Calculated properties

According to DFT-r2SCAN, Ba2PtAgZn (P2_1/m) has a resistivity times mean free path along worst axis of 46.2 ×10⁻¹⁶ Ω m². According to r2SCAN+U, Sr2Fe2O5 (Ima2) has a bulk over shear modulus of 2.23, a longitudinal sound speed of 6.40 km/s, a transverse sound speed of 3.39 km/s, a mean sound speed of 3.79 km/s, a Debye temperature of 472 K and a minimum lattice thermal conductivity of 1.3 W/(m K).